Crystal; Symmetry; Case; Functional; Remark; Result
Sr6CaHfB6O18; R-3; aluminum on the hafnium site; DD-RSH-CAM; further charges may be stable; "charge-state transition level (0/-) referenced to the VBM 2.23 eV; charge-state transition level (0/-) under the CBM 6.34 eV"
PdRb3H5; P4/mbm; vacant hydrogen site, site 2b at 0 0 0.5; r2SCAN with HSE06 band edges; further charges may be stable; "charge-state transition level (+/0) referenced to the VBM 2.56 eV; charge-state transition level (+/0) under the CBM 1.24 eV; charge-state transition level (0/-) referenced to the VBM 3.57 eV; charge-state transition level (0/-) under the CBM 0.23 eV"
A-lanthanum sesquioxide; -; germanium on the lanthanum site paired with fluorine on the oxygen site; HSE06 hybrid DFT; the host may rearrange around F_O–Ge_La(-2); "charge-state transition level (0/2-) referenced to the VBM 4.39 eV; charge-state transition level (0/2-) under the CBM 0.91 eV; charge-state transition level (2-/4-) referenced to the VBM 4.46 eV; charge-state transition level (2-/4-) under the CBM 0.84 eV"
anatase TiO2; I41/amd; Sr on Ti's site; r2SCAN with HSE06 band edges; further charges may be stable; "charge-state transition level (0/2-) referenced to the VBM 1.50 eV; charge-state transition level (0/2-) under the CBM 2.14 eV"
Zr7Cu4S16; R3m; vacant sulfur site, site 9b at 0.17 0.83 0.02; r2SCAN with HSE06 band edges; further charges may be stable; "charge-state transition level (2+/+) referenced to the VBM 1.06 eV; charge-state transition level (2+/+) under the CBM 0.03 eV; charge-state transition level (+/0) referenced to the VBM 1.08 eV; charge-state transition level (+/0) under the CBM 0.01 eV"
ilmenite zinc tin trioxide; -; aluminum on the tin site; HSE06 hybrid DFT; further charges may be stable; "charge-state transition level (0/-) referenced to the VBM 1.03 eV; charge-state transition level (0/-) under the CBM 2.33 eV"
WMg3N4; Pmn21; vacant tungsten site; HSE06 hybrid DFT; further charges may be stable; "charge-state transition level (-/2-) referenced to the VBM 3.80 eV; charge-state transition level (-/2-) under the CBM 1.03 eV; charge-state transition level (2-/5-) referenced to the VBM 4.57 eV; charge-state transition level (2-/5-) under the CBM 0.26 eV"
cubic barium difluoride; -; scandium on the barium site; r2SCAN with HSE06 band edges; further charges may be stable; "charge-state transition level (+/0) referenced to the VBM 7.73 eV; charge-state transition level (+/0) under the CBM 1.04 eV; charge-state transition level (0/-) referenced to the VBM 7.95 eV; charge-state transition level (0/-) under the CBM 0.81 eV"
Cu2CdSiSe3S; Cm; F on S's site; HSE06 hybrid DFT; -; "charge-state transition level (+/0) referenced to the VBM 1.66 eV; charge-state transition level (+/0) under the CBM 0.02 eV"
baddeleyite-type hafnium(IV) oxide; -; lithium at an interstitial site paired with scandium on the hafnium site; r2SCAN meta-GGA; some electrons of Sc_Hf–Li_i(-1) may be the host's own; charge-state transition level (0/-) referenced to the VBM 4.87 eV
AlSr2GeP; P21/m; boron on the germanium site; r2SCAN+rVV10 with HSE06 band edges; -; "charge-state transition level (0/-) referenced to the VBM 0.38 eV; charge-state transition level (0/-) under the CBM 0.30 eV"
wurtz-stannite GaCd2AgS4; -; vacant gallium site; r2SCAN with HSE06 band edges; further charges may be stable; "charge-state transition level (-/2-) referenced to the VBM 1.76 eV; charge-state transition level (-/2-) under the CBM 0.46 eV; charge-state transition level (2-/3-) referenced to the VBM 1.84 eV; charge-state transition level (2-/3-) under the CBM 0.38 eV"
Zn2TaN3; Cmc21; interstitial Ta; r2SCAN with HSE06 band edges; further charges may be stable; "charge-state transition level (4+/3+) referenced to the VBM 1.49 eV; charge-state transition level (4+/3+) under the CBM 2.01 eV; charge-state transition level (3+/2+) referenced to the VBM 2.40 eV; charge-state transition level (3+/2+) under the CBM 1.09 eV"
heidornite (Na2Ca3B5O18S2H2Cl); -; vacant chlorine site; HSE06 hybrid DFT; -; "charge-state transition level (+/-) referenced to the VBM 5.16 eV; charge-state transition level (+/-) under the CBM 2.35 eV"
δ-germanium disulphide; -; chlorine on the sulfur site, site 16d at 0 0.25 0.01; r2SCAN+rVV10 with HSE06 band edges; -; "charge-state transition level (+/0) referenced to the VBM 1.94 eV; charge-state transition level (+/0) under the CBM 1.41 eV; charge-state transition level (0/-) referenced to the VBM 2.21 eV; charge-state transition level (0/-) under the CBM 1.15 eV"
AgAcCaTe3; P21/m; hydrogen at an interstitial site; HSE06 hybrid DFT; -; "charge-state transition level (+/-) referenced to the VBM 0.98 eV; charge-state transition level (+/-) under the CBM 0.50 eV"
Ge3As2Se6; R-3m; vacant arsenic site; HSE06 hybrid DFT; -; "charge-state transition level (0/-) referenced to the VBM 0.00 eV; charge-state transition level (0/-) under the CBM 0.57 eV; charge-state transition level (-/2-) referenced to the VBM 0.00 eV; charge-state transition level (-/2-) under the CBM 0.57 eV; charge-state transition level (2-/3-) referenced to the VBM 0.00 eV; charge-state transition level (2-/3-) under the CBM 0.57 eV"
amorphous Ta2O5; -; H on O's site, mean over sites; HSE06 hybrid DFT; "this method failed its lab check; a learned potential made the glass"; "charge-state transition level (+/0) referenced to the VBM 4.35 eV; charge-state transition level (+/0) under the CBM 0.53 eV; charge-state transition level (0/-) referenced to the VBM 4.49 eV; charge-state transition level (0/-) under the CBM 0.39 eV; charge-state transition level (+/-) referenced to the VBM 4.42 eV; charge-state transition level (+/-) under the CBM 0.46 eV"
BaHfSi3O9; P-6c2; Nb on Hf's site; r2SCAN with HSE06 band edges; -; charge-state transition level (0/-) referenced to the VBM 5.35 eV
rutile tin(IV) oxide; -; hydrogen at an interstitial site paired with zinc on the tin site; HSE06 hybrid DFT; the host may rearrange around Zn_Sn–H_i(+1); "charge-state transition level (+/0) referenced to the VBM 0.72 eV; charge-state transition level (+/0) under the CBM 2.12 eV"
a-In2O3; -; silicon on the oxygen site, mean over sites; r2SCAN meta-GGA; "the same calculation in HSE06 failed its lab check; a learned potential made the glass; only 1 of 5 sites gave a value"; charge-state transition level (2+/0) referenced to the VBM 1.95 eV
CdCu2SiTe2Se2; Fmm2; gadolinium on the cadmium site; HSE06 hybrid DFT; 4f levels left out; "charge-state transition level (+/0) referenced to the VBM 1.17 eV; charge-state transition level (+/0) under the CBM 0.01 eV"
CdAg2SiTeSe3; Cm; vacant silicon site; HSE06 hybrid DFT; further charges may be stable; "charge-state transition level (2+/0) referenced to the VBM 0.49 eV; charge-state transition level (2+/0) under the CBM 0.72 eV; charge-state transition level (0/2-) referenced to the VBM 1.08 eV; charge-state transition level (0/2-) under the CBM 0.13 eV"
W2BaTeO9; P21; lanthanum on the barium site; r2SCAN with HSE06 band edges; further charges may be stable; "charge-state transition level (+/0) referenced to the VBM 3.64 eV; charge-state transition level (+/0) under the CBM 0.97 eV"
Bi2Ca6AsP; P21/c; vacant phosphorus site; r2SCAN+rVV10 with HSE06 band edges; -; "charge-state transition level (2+/+) referenced to the VBM 0.54 eV; charge-state transition level (2+/+) under the CBM 0.82 eV; charge-state transition level (+/0) referenced to the VBM 1.36 eV; charge-state transition level (+/0) under the CBM 0.01 eV"
BaY2O4 (barium yttrium oxide); Pnma; vacant oxygen site, site 4c at 0.07 0.25 0.57; r2SCAN with HSE06 band edges; further charges may be stable; "charge-state transition level (2+/+) referenced to the VBM 3.07 eV; charge-state transition level (2+/+) under the CBM 1.77 eV; charge-state transition level (+/0) referenced to the VBM 4.26 eV; charge-state transition level (+/0) under the CBM 0.58 eV"
Zn3MgSe4; I-42m; vacant selenium site; DD-RSH-CAM; -; "charge-state transition level (2+/0) referenced to the VBM 2.01 eV; charge-state transition level (2+/0) under the CBM 1.37 eV; charge-state transition level (0/-) referenced to the VBM 3.19 eV; charge-state transition level (0/-) under the CBM 0.20 eV; charge-state transition level (-/2-) referenced to the VBM 3.34 eV; charge-state transition level (-/2-) under the CBM 0.04 eV"
Ag2HgI4 (silver mercuric iodide); P-42m; lithium on the mercury site; r2SCAN+rVV10 with HSE06 band edges; further charges may be stable; "charge-state transition level (0/-) referenced to the VBM 0.05 eV; charge-state transition level (0/-) under the CBM 1.98 eV"
SrS2 (strontium disulfide); I4/mcm; bromine on the sulfur site; r2SCAN with HSE06 band edges; -; "charge-state transition level (+/0) referenced to the VBM 0.64 eV; charge-state transition level (+/0) under the CBM 1.71 eV; charge-state transition level (0/-) referenced to the VBM 1.00 eV; charge-state transition level (0/-) under the CBM 1.35 eV"
sodalite-type Mg4P6N12S; -; aluminum on the magnesium site; r2SCAN with HSE06 band edges; -; "charge-state transition level (+/-) referenced to the VBM 5.33 eV; charge-state transition level (+/-) under the CBM 1.03 eV; charge-state transition level (-/3-) referenced to the VBM 6.26 eV; charge-state transition level (-/3-) under the CBM 0.10 eV"
BeZn3Te4; P-43m; tellurium-on-zinc antisite; r2SCAN+rVV10 with HSE06 band edges; -; "charge-state transition level (-/2-) referenced to the VBM 1.49 eV; charge-state transition level (-/2-) under the CBM 1.29 eV"
AgYBaSe3; Cmcm; lanthanum on the barium site; r2SCAN+rVV10 with HSE06 band edges; -; "charge-state transition level (+/0) referenced to the VBM 2.03 eV; charge-state transition level (+/0) under the CBM 0.04 eV"